Simulation summary

[DFT-r2SCAN] Fe2 K1 Te2 (#65) (remark: the magnetic order is undecided): net magnetization = 0.00 Bohr magnetons per atom
[DFT-HSE06] Ag3 As1 S4 (#121): net magnetization = 0.00 Bohr magnetons per atom
[DFT-r2SCAN] Sr3Zn2In4P6 (R-3m): net magnetization = 0.00 Bohr magnetons per atom
[DFT-r2SCAN] Ca2 Li1 Zn1 (#38): net magnetization = 0.00 Bohr magnetons per atom
[DFT-r2SCAN] I1 O5 Ta1 W1 (#8): net magnetization = 0.00 Bohr magnetons per atom
[r²SCAN+U] H1 Ni1 O2 (#15): net magnetization = 0.25 Bohr magnetons per atom
[DFT-r2SCAN] Ba1 F5 La1 (#109): net magnetization = 0.00 Bohr magnetons per atom
[DFT-r2SCAN] B2 C6 Sr1 (#42): net magnetization = 0.00 Bohr magnetons per atom
[DFT-r2SCAN] Al2 La1 Pt1 (#63): net magnetization = 0.00 Bohr magnetons per atom
[DFT-PBEsol] Au3 P2 Rb3 (#166): net magnetization = 0.00 Bohr magnetons per atom
[DFT-r2SCAN] Li4 Na1 Sb1 (#191): net magnetization = 0.00 Bohr magnetons per atom
[DFT-PBE] C1 F3 Gd2 Na1 (#160): net magnetization = 0.00 Bohr magnetons per atom
[vdW-DF-cx] Ba2(O2)Cl2 (C2/m): net magnetization = 0.00 Bohr magnetons per atom
[DFT-PBE] BeNb2O4 (Pmc21): net magnetization = 0.00 Bohr magnetons per atom
[r²SCAN+rVV10] La3BiS6 (Pmn21): net magnetization = 0.00 Bohr magnetons per atom
[DFT-r2SCAN] C1 Ge3 Sm5 (#193) (remark: 4f moments left out): net magnetization = 0.00 Bohr magnetons per atom
[PBE+U] F6 Ni1 Re1 (#87): net magnetization = 0.00 Bohr magnetons per atom
[DFT-PBE] Br6 Cs3 Sb1 (#225): net magnetization = 0.00 Bohr magnetons per atom
[DFT-r2SCAN] Fe1 N4 (#123): net magnetization = 0.00 Bohr magnetons per atom
[DFT-r2SCAN] Cu1 P3 Rb2 S9 (#9): net magnetization = 0.00 Bohr magnetons per atom
[DFT-r2SCAN] CsCrO3F (P-1): net magnetization = 0.00 Bohr magnetons per atom
[DFT-r2SCAN] B1 Fe1 Nb1 (#189): net magnetization = 0.12 Bohr magnetons per atom
[DFT-HSE06] Cs1 K2 Lu3 O6 (#194): net magnetization = 0.00 Bohr magnetons per atom
[r²SCAN+U] Co1 Cs3 O4 (#12) (remark: the magnetic order is undecided): net magnetization = 0.06 Bohr magnetons per atom